| crystal | symmetry | theory | result |
|---|---|---|---|
| orthorhombic Gd3GaS6 | Cmc2_1 | HSE06 | calculated smallest direct gap 3.08 eV; calculated E_gap with SO coupling 3.02 eV |
| Li2WO4-I | - | PBE | calculated smallest direct gap 5.15 eV |
| rhombohedral Ni3CoSe6 | R3 | r2SCAN | total magnetic moment per atom 0.09 μ_B/atom |
| monoclinic K3Ce2ZrSe6 | C2/m | r2SCAN+rVV10 | formation energy -1.85 eV/atom |